r²SCAN gives a random solid solution of Gd3Bi0.75Sb0.25O3 (space group C2/m, monoclinic) a mean absolute spin magnetic moment within Gd atomic spheres of 6.84 μB.

r²SCAN gives a random solid solution of (Ti0.75Cr0.25)2AlC (space group P63/mmc, hexagonal) a mean absolute spin magnetic moment within Cr atomic spheres of 1.46 μB.

r2SCAN+rVV10 predicts that a random alloy of Ga0.933Mn0.067Sb (space group F-43m) has a mean absolute spin magnetic moment within Mn atomic spheres of 4.10 μB.

r2SCAN+U predicts that a random solid solution of V0.75Mn0.25O2 (space group Pmma, orthorhombic) has a mean absolute spin magnetic moment within Mn atomic spheres of 2.62 μB and a mean absolute spin magnetic moment within V atomic spheres of 0.82 μB.

r²SCAN gives a random solid solution of Sr(Gd0.875Y0.125)2O4 (space group Pnma, orthorhombic) a mean absolute spin magnetic moment within Gd atomic spheres of 6.84 μB.

r2SCAN+rVV10 gives a random solid solution of V2O4.625Te0.375 (space group Pmmn, orthorhombic) (remark: The cell didn't keep the structure that is given, since its atoms moved up to 1.3 Å from their sites, so its values are those of a distorted form) a mean absolute spin magnetic moment within V atomic spheres of 0.27 μB.